According to r2SCAN, YbRu2P2 (space group I4/mmm) has a mean atoms-in-molecules (AIM) charge on Yb of 1.48 e, a mean atoms-in-molecules (AIM) charge on Ru of -0.27 e and a mean atoms-in-molecules (AIM) charge on P of -0.47 e. At the r2SCAN+rVV10 level, VK6P4 (space group P6_3mc) shows a mean atoms-in-molecules (AIM) charge on K of 0.75 e, a mean atoms-in-molecules (AIM) charge on V of 1.28 e and a mean atoms-in-molecules (AIM) charge on P of -1.45 e. At the r2SCAN level, GaRu3Ge2 (space group P4/mmm) shows a mean atoms-in-molecules (AIM) charge on Ru of -0.46 e, a mean atoms-in-molecules (AIM) charge on Ga of 0.57 e and a mean atoms-in-molecules (AIM) charge on Ge of 0.41 e. According to r2SCAN, monoclinic Nb2SrO6 has a mean atoms-in-molecules (AIM) charge on Sr of 1.67 e, a mean atoms-in-molecules (AIM) charge on Nb of 2.86 e and a mean atoms-in-molecules (AIM) charge on O of -1.23 e. At the r2SCAN+U level, Tl2Mn(H2P2O7)2·2H2O (space group P-1) shows a mean atoms-in-molecules (AIM) charge on Tl of 0.88 e, a mean atoms-in-molecules (AIM) charge on Mn of 1.62 e, a mean atoms-in-molecules (AIM) charge on H of 0.66 e, a mean atoms-in-molecules (AIM) charge on P of 3.87 e and a mean atoms-in-molecules (AIM) charge on O of -1.51 e. According to r2SCAN, Ag2YBa (space group P4/mmm) has a mean atoms-in-molecules (AIM) charge on Ba of 1.07 e, a mean atoms-in-molecules (AIM) charge on Y of 1.61 e and a mean atoms-in-molecules (AIM) charge on Ag of -1.34 e. According to r2SCAN+rVV10, Cr2GeVTe6 (space group R3) has a mean atoms-in-molecules (AIM) charge on Cr of 0.99 e, a mean atoms-in-molecules (AIM) charge on Ge of 0.48 e, a mean atoms-in-molecules (AIM) charge on V of 1.16 e and a mean atoms-in-molecules (AIM) charge on Te of -0.60 e. According to r2SCAN, Ga2PdRhTi2 (space group P-6m2) has a mean atoms-in-molecules (AIM) charge on Ti of 1.21 e, a mean atoms-in-molecules (AIM) charge on Rh of -1.28 e, a mean atoms-in-molecules (AIM) charge on Pd of -1.08 e and a mean atoms-in-molecules (AIM) charge on Ga of -0.03 e. At the r2SCAN level, AlBaNaS3 (space group Pnma) shows a mean atoms-in-molecules (AIM) charge on Na of 0.87 e, a mean atoms-in-molecules (AIM) charge on Ba of 1.50 e, a mean atoms-in-molecules (AIM) charge on Al of 2.34 e and a mean atoms-in-molecules (AIM) charge on S of -1.57 e. According to r2SCAN, InAg2Mg7 (space group P3m1) has a mean atoms-in-molecules (AIM) charge on Mg of 1.38 e, a mean atoms-in-molecules (AIM) charge on Ag of -3.27 e and a mean atoms-in-molecules (AIM) charge on In of -3.11 e. According to r2SCAN+U, K2PbNiN6O12 (space group Fm-3) has a mean atoms-in-molecules (AIM) charge on K of 0.92 e, a mean atoms-in-molecules (AIM) charge on Pb of 1.45 e, a mean atoms-in-molecules (AIM) charge on Ni of 1.21 e, a mean atoms-in-molecules (AIM) charge on N of 0.46 e and a mean atoms-in-molecules (AIM) charge on O of -0.60 e. According to r2SCAN, Ru5VZr4 (space group P4/mmm) has a mean atoms-in-molecules (AIM) charge on Zr of 1.55 e, a mean atoms-in-molecules (AIM) charge on V of 1.06 e and a mean atoms-in-molecules (AIM) charge on Ru of -1.45 e. At the r2SCAN+rVV10 level, AlY6Sb2 (space group P-62m) shows a mean atoms-in-molecules (AIM) charge on Y of 1.20 e, a mean atoms-in-molecules (AIM) charge on Al of -2.72 e and a mean atoms-in-molecules (AIM) charge on Sb of -2.24 e. At the r2SCAN level, Pb4GaRb3 (space group Pmmn) shows a mean atoms-in-molecules (AIM) charge on Rb of 0.73 e, a mean atoms-in-molecules (AIM) charge on Ga of -0.32 e and a mean atoms-in-molecules (AIM) charge on Pb of -0.47 e. At the r2SCAN+rVV10 level, Y4SbTe2Se (space group P2/m) shows a mean atoms-in-molecules (AIM) charge on Y of 1.67 e, a mean atoms-in-molecules (AIM) charge on Sb of -1.93 e, a mean atoms-in-molecules (AIM) charge on Te of -1.50 e and a mean atoms-in-molecules (AIM) charge on Se of -1.74 e. According to r2SCAN, SnCdLi2 (space group F-43m) has a mean atoms-in-molecules (AIM) charge on Li of 0.87 e, a mean atoms-in-molecules (AIM) charge on Cd of -0.46 e and a mean atoms-in-molecules (AIM) charge on Sn of -1.28 e.